Calculated properties

Os3Ir2Cu3 (R3m) was studied in r²SCAN, where its incompressibility equals 280 GPa.
LaBeSi (P6₃/mmc, no. 194) was studied in PBEsol with the coupling to phonons, where its electronic heat capacity coefficient γ_el equals 9.91 mJ/(mol K²).